## monoclinic lithium promethium samarium sulfide Li₃Pm₂SmS₆ (#12)
DFT (r2SCAN) results
unit cell volume (24 atoms): 520.8 Å³

## Ni2BeSi (Fm-3m)
DFT-PBE results
volume of the unit cell: 161.3 Å³
number of formula units Z: 4

## tetragonal aluminum zirconium selenide AlZr₂Se₂ (#139)
r²SCAN+rVV10 results
cell volume V: 201.9 Å³
number of formula units Z: 2
volume per atom: 20.19 Å³

## tetragonal intermetallic BaRh₄Sn₆ (#121)
PET-OMAD-S (machine-learned potential) results
volume of the unit cell (22 atoms): 471.9 Å³
volume per atom: 21.45 Å³